Simulation summary

compound & space group & case & method & remark & result & experiment \\
\hline
ScZrZn & P4/nmm, tetragonal & - & r2SCAN & - & phonon-limited in-plane resistivity ρ$_{ab}$ at 300 K 56.15 uOhm cm; e-ph resistivity at 300 K (I ∥ c) 117.9 uOhm cm; λ$_{e}$-ph 0.544; electron MFP at 300 K 2.881 nm & - \\
Y$_{3}$Ir$_{2}$Zn & P4/mmm, tetragonal & lattice parameters set to Y$_{3}$Ir$_{2}$Au values & PBEsol & - & phonon-limited in-plane resistivity ρ$_{ab}$ at 300 K 16.59 uOhm cm; e-ph resistivity at 300 K (I ∥ c) 31.19 uOhm cm; electron MFP at 300 K 9.933 nm & - \\
LuYRu$_{2}$Si$_{2}$ & P4mm, tetragonal & - & r2SCAN & - & phonon-limited in-plane resistivity ρ$_{ab}$ at 300 K 43.07 uOhm cm; e-ph resistivity at 300 K (I ∥ c) 44.60 uOhm cm; λ$_{e}$-ph 0.426; electron MFP at 300 K 4.041 nm & - \\
LaAuZn$_{2}$Ge & I4mm, tetragonal & - & r2SCAN & - & phonon-limited in-plane resistivity ρ$_{ab}$ at 300 K 23.25 uOhm cm; e-ph resistivity at 300 K (I ∥ c) 30.63 uOhm cm; λ$_{e}$-ph 0.484; electron MFP at 300 K 6.898 nm & - \\
LaPtGe$_{2}$Si & I4mm, tetragonal & lattice parameters set to LaNiGe$_{2}$Si values & r2SCAN & - & phonon-limited in-plane resistivity ρ$_{ab}$ at 300 K 13.56 uOhm cm; e-ph resistivity at 300 K (I ∥ c) 38.53 uOhm cm; λ$_{e}$-ph 0.351; electron MFP at 300 K 11.06 nm & - \\
La$_{3}$RhAl$_{3}$Sn$_{2}$ & P$\bar{6}$2m, hexagonal & - & r2SCAN & - & phonon-limited in-plane resistivity ρ$_{ab}$ at 300 K 63.84 uOhm cm; e-ph resistivity at 300 K (I ∥ c) 52.12 uOhm cm; λ$_{e}$-ph 0.296; electron MFP at 300 K 6.595 nm & - \\
Nb$_{4}$InC$_{2}$Te & P$\bar{6}$m2, hexagonal & - & r2SCAN & - & phonon-limited in-plane resistivity ρ$_{ab}$ at 300 K 37.56 uOhm cm; e-ph resistivity at 300 K (I ∥ c) 130.6 uOhm cm; λ$_{e}$-ph 0.759; electron MFP at 300 K 2.949 nm & - \\
Ta$_{2}$MoZn & P4/mmm, tetragonal & - & r2SCAN & - & phonon-limited in-plane resistivity ρ$_{ab}$ at 300 K 17.50 uOhm cm; e-ph resistivity at 300 K (I ∥ c) 17.55 uOhm cm; λ$_{e}$-ph 0.203; electron MFP at 300 K 12.77 nm & - \\
WIrCu & P4/nmm, tetragonal & lattice parameters set to RuIrCu values & PBEsol & - & phonon-limited in-plane resistivity ρ$_{ab}$ at 300 K 9.218 uOhm cm; e-ph resistivity at 300 K (I ∥ c) 22.93 uOhm cm; λ$_{e}$-ph 0.363; electron MFP at 300 K 6.908 nm & - \\
TiMo$_{2}$GaC$_{2}$ & P6$_{3}$/mmc, hexagonal & lattice parameters set to TiMo$_{2}$AlC$_{2}$ values & r2SCAN & - & phonon-limited in-plane resistivity ρ$_{ab}$ at 300 K 42.58 uOhm cm; e-ph resistivity at 300 K (I ∥ c) 129.7 uOhm cm; λ$_{e}$-ph 0.587; electron MFP at 300 K 3.278 nm & - \\
BInNiRh$_2$ & P4/mmm & - & PBEsol & doubtful & phonon-limited in-plane resistivity ρ$_{ab}$ at 300 K 20.30 uOhm cm; e-ph resistivity at 300 K (I ∥ c) 38.20 uOhm cm; λ$_{e}$-ph 0.070; electron MFP at 300 K 30.27 nm & - \\
NiCu3 & I4/mmm & - & PBEsol & - & phonon-limited in-plane resistivity ρ$_{ab}$ at 300 K 2.481 uOhm cm; e-ph resistivity at 300 K (I ∥ c) 2.039 uOhm cm; λ$_{e}$-ph 0.081; electron MFP at 300 K 36.33 nm & Cu0.75Ni0.25 (alloy, Fm-3m): resistivity 30.6 μΩ cm (polycrystal, 293 K, annealed, nominal composition) \\